First-principles data

Calculations on I4₁/amd YPO₄(110)/I4/mmm Ba₂ZrO₄(001) with r2SCAN+rVV10 with HSE06 band edges yield a hole barrier from YPO₄ into Ba₂ZrO₄ of -1.46 eV and an electron barrier from Ba₂ZrO₄ into YPO₄ of 1.80 eV.

Calculations on Immm Sr₂PdO₃(001)/C2/m Y₂Si₂O₇(110) with r2SCAN+rVV10 with HSE06 band edges yield a hole barrier from Sr₂PdO₃ into Y₂Si₂O₇ of 2.32 eV and an electron barrier from Y₂Si₂O₇ into Sr₂PdO₃ of -2.27 eV.

Calculations on Fm-3m Cs₂ZrCl₆(100)/I-4 Cu₂ZnSnS₄(001) with r2SCAN+rVV10 with HSE06 band edges yield a hole barrier from Cs₂ZrCl₆ into Cu₂ZnSnS₄ of -2.70 eV and an electron barrier from Cu₂ZnSnS₄ into Cs₂ZrCl₆ of 0.893 eV.

With r2SCAN+rVV10 with HSE06 band edges, we obtain for F-43m CuBr(110)/I-42d ZnSnAs₂(110) (remark: not checked against measurements) a hole barrier from CuBr into ZnSnAs₂ of -0.60 eV and an electron barrier from ZnSnAs₂ into CuBr of 0.95 eV.

With r2SCAN+rVV10 with HSE06 band edges, we obtain for Fd-3m ZnGa₂O₄(110)/F-43m ZnTe(110) a hole barrier from ZnGa₂O₄ into ZnTe of -3.15 eV and an electron barrier from ZnTe into ZnGa₂O₄ of -0.764 eV.

With r2SCAN+rVV10 with HSE06 band edges, we obtain for P6₃/mmc SrCuAs(10-10)/P-4m2 InGaP₂(100) [zincblende (110)] a hole barrier from SrCuAs into InGaP₂ of 1.05 eV and an electron barrier from InGaP₂ into SrCuAs of -0.203 eV.

Calculations on P-43m Cu₃TaS₄(100)/P4₂/nmc ZrO₂(001) with r2SCAN+rVV10 with HSE06 band edges yield a hole barrier from Cu₃TaS₄ into ZrO₂ of 3.59 eV and an electron barrier from ZrO₂ into Cu₃TaS₄ of 0.74 eV.

Calculations on P4/nmm WO₃(001)/R-3m Bi₂Te₃(0001) with r2SCAN+rVV10 with HSE06 band edges yield a hole barrier from WO₃ into Bi₂Te₃ of -2.31 eV.

With r2SCAN+rVV10 with HSE06 band edges, we obtain for F-43m CdS(100) on I-42d CdSnP2(100), fit 2 (remark: not checked against measurements) a hole barrier from CdS into CdSnP₂ of -0.68 eV and an electron barrier from CdSnP₂ into CdS of 0.23 eV.

With r2SCAN+rVV10 with HSE06 band edges, we obtain for P3₁21 BaZnO₂(10-10)/I4₁/amd HfSiO₄(100) a hole barrier from BaZnO₂ into HfSiO₄ of 1.41 eV and an electron barrier from HfSiO₄ into BaZnO₂ of -1.89 eV.

With r2SCAN+rVV10 with HSE06 band edges, we obtain for P-3m1 HfS₂(0001)/P-4m2 InGaSb₂(112) [zincblende (110)] a hole barrier from HfS₂ into InGaSb₂ of -1.77 eV and an electron barrier from InGaSb₂ into HfS₂ of -0.04 eV.

With r2SCAN+rVV10 with HSE06 band edges, we obtain for Fm-3m KF(100)/I4/mmm Na₃PaF₈(001) a hole barrier from KF into Na₃PaF₈ of 0.669 eV and an electron barrier from Na₃PaF₈ into KF of 2.76 eV.

With r2SCAN+rVV10 with HSE06 band edges, we obtain for P-3m1 CaMg₂Sb₂(0001)/Fd-3m Si(110), lattice match 3 a hole barrier from CaMg₂Sb₂ into Si of 0.194 eV and an electron barrier from Si into CaMg₂Sb₂ of 0.253 eV.

Calculations on P-3m1 Ge₂As₂Te₅(0001)/I-42m Zr₃GeO₈(001) with r2SCAN+rVV10 with HSE06 band edges yield a hole barrier from Ge₂As₂Te₅ into Zr₃GeO₈ of 3.46 eV and an electron barrier from Zr₃GeO₈ into Ge₂As₂Te₅ of -1.80 eV.

With r2SCAN+rVV10 with HSE06 band edges, we obtain for I-42d AgGaTe2(103) on I-42d AgAlTe2(103), fit 3 (remark: not checked against measurements) a hole barrier from AgGaTe₂ into AgAlTe₂ of 0.32 eV and an electron barrier from AgAlTe₂ into AgGaTe₂ of -0.59 eV.

Calculations on Fm-3m NaCl(100)/Pnma AlO₂H(100) with r2SCAN+rVV10 with HSE06 band edges yield a hole barrier from NaCl into AlO₂H of 0.265 eV and an electron barrier from AlO₂H into NaCl of -0.900 eV.